CuAlGeTe4 [I-4] (300 K) was studied in r2SCAN+rVV10, where its phonon thermal conductivity in the a direction inside one 100 nm grain equals 3.1 W/(m·K), its lattice thermal conductivity κ_L of an individual 100 nm crystallite along the b axis equals 3.1 W/(m·K) and its lattice contribution to the thermal conductivity along c within one grain of size 100 nm equals 2.7 W/(m·K).

Eu2BrClF2 [P4mm] (at 300 K) was studied in r²SCAN, where its phonon thermal conductivity in the a direction inside one 100 nm grain equals 2.0 W/(m·K), its lattice thermal conductivity κ_L of an individual 100 nm crystallite along the b axis equals 2.0 W/(m·K) and its lattice contribution to the thermal conductivity along c within one grain of size 100 nm equals 0.96 W/(m·K).

the calcium magnesium sulfide CaMg2S3 [P-3m1] (300 K) was studied in r²SCAN, where its phonon thermal conductivity in the a direction inside one 100 nm grain equals 6.7 W/(m·K), its lattice thermal conductivity κ_L of an individual 100 nm crystallite along the b axis equals 6.7 W/(m·K) and its lattice contribution to the thermal conductivity along c within one grain of size 100 nm equals 6.2 W/(m·K).

Within r²SCAN, Ba2La4CuPtO10 [Cmmm] (600 K) is found to have a phonon thermal conductivity in the a direction inside one 100 nm grain of 1.4 W/(m·K), a lattice thermal conductivity κ_L of an individual 100 nm crystallite along the b axis of 1.4 W/(m·K) and a lattice contribution to the thermal conductivity along c within one grain of size 100 nm of 1.6 W/(m·K).

Sr3SiP4 [Pnma] (at 600 K) was studied in r²SCAN, where its phonon thermal conductivity in the a direction inside one 100 nm grain equals 0.84 W/(m·K), its lattice thermal conductivity κ_L of an individual 100 nm crystallite along the b axis equals 1.0 W/(m·K) and its lattice contribution to the thermal conductivity along c within one grain of size 100 nm equals 0.67 W/(m·K).

Within r2SCAN+rVV10, NiGa2S4 [P-3m1] (at 300 K) is found to have a phonon thermal conductivity in the a direction inside one 100 nm grain of 13 W/(m·K), a lattice thermal conductivity κ_L of an individual 100 nm crystallite along the b axis of 13 W/(m·K) and a lattice contribution to the thermal conductivity along c within one grain of size 100 nm of 0.82 W/(m·K).

InAsSe [Pnma] (at 300 K) was studied in r2SCAN+rVV10, where its phonon thermal conductivity in the a direction inside one 100 nm grain equals 2.3 W/(m·K), its lattice thermal conductivity κ_L of an individual 100 nm crystallite along the b axis equals 6.7 W/(m·K) and its lattice contribution to the thermal conductivity along c within one grain of size 100 nm equals 0.59 W/(m·K).

Within r²SCAN, OsTe2 [Pnnm] (at 600 K) is found to have a phonon thermal conductivity in the a direction inside one 100 nm grain of 8.5 W/(m·K), a lattice thermal conductivity κ_L of an individual 100 nm crystallite along the b axis of 7.4 W/(m·K) and a lattice contribution to the thermal conductivity along c within one grain of size 100 nm of 12 W/(m·K).

Within r²SCAN, the cadmium beryllium selenide CdBe2Se3 [Fdd2] (300 K) is found to have a phonon thermal conductivity in the a direction inside one 100 nm grain of 3.0 W/(m·K), a lattice thermal conductivity κ_L of an individual 100 nm crystallite along the b axis of 2.2 W/(m·K) and a lattice contribution to the thermal conductivity along c within one grain of size 100 nm of 2.6 W/(m·K).

Within r2SCAN+rVV10, ordered SrTe0.5Se0.5 [R-3m] (600 K) is found to have a phonon thermal conductivity in the a direction inside one 100 nm grain of 2.8 W/(m·K), a lattice thermal conductivity κ_L of an individual 100 nm crystallite along the b axis of 2.8 W/(m·K) and a lattice contribution to the thermal conductivity along c within one grain of size 100 nm of 3.1 W/(m·K).

K2Sn2Si2O7 [P-3m1] (600 K) was studied in r²SCAN, where its phonon thermal conductivity in the a direction inside one 100 nm grain equals 2.0 W/(m·K), its lattice thermal conductivity κ_L of an individual 100 nm crystallite along the b axis equals 2.0 W/(m·K) and its lattice contribution to the thermal conductivity along c within one grain of size 100 nm equals 1.0 W/(m·K).

Within r²SCAN, the barium strontium indium oxide Ba2SrIn2O6 [I4/mmm] (300 K) is found to have a phonon thermal conductivity in the a direction inside one 100 nm grain of 2.3 W/(m·K), a lattice thermal conductivity κ_L of an individual 100 nm crystallite along the b axis of 2.3 W/(m·K) and a lattice contribution to the thermal conductivity along c within one grain of size 100 nm of 1.2 W/(m·K).